NiRhPdPt (space group I4̄m2, No. 119) / r2SCAN meta-GGA / unscreened plasma energy of free electrons: 5.18 eV / least unscreened plasma energy over polarisations: 4.25 eV / plasmonic quality −ε1/ε2 at 633 nm: 0.71 / sunlight absorbed by an opaque piece: 26 % / daylight through a 10 nm film: 16 % / width of hyperbolic range: 0.00 eV